Calculated properties

Calculations on a random alloy of Ga0.733Mn0.267Sb in F-43m with r²SCAN+rVV10 yield an average volume per atom of 28.7 Å^3/atom.
With r2SCAN, we obtain for LaIrGe2Si in I4mm an average volume per atom of 19.4 Å^3/atom.
With r2SCAN, we obtain for the (100) surface of La2Pd3AuSn4 in P-4m2 (ending in LaPd2Sn2 over LaPdAuSn2 and, on the other side, ending in LaPdAuSn2 over LaPd2Sn2) an average surface formation energy of 1.02 J/m2 and a directionally averaged mean tensile surface stress f of 2.0 N/m.
Calculations on MnPd2Pt2Zn3 in Pmmm with r2SCAN yield a B_0 of 173 GPa.
With r²SCANh, we obtain for CrNb2O6 in P4_2/mnm a calculated smallest valence-to-conduction band separation at the same k-point of 1.04 eV and a D_calc of 5.57 g/cm³.
With HISS, we obtain for Sr2CoZnO2Se2 in P3m1 (remark: not the ground state; without LO-TO splitting) an ω_max(Γ) of 648 cm⁻¹.
Calculations on Zr2SSe2Te in Cm (-1% [010] uniaxial strain) with rVV10 yield a calculated band gap of 0.00 eV.
With r2SCAN, we obtain for ScNi2Sb2 in P4/nmm a R at λ = 450 nm of 43 %, a R at λ = 550 nm of 50 %, a R at λ = 633 nm of 53 % and a R at λ = 650 nm of 53 %.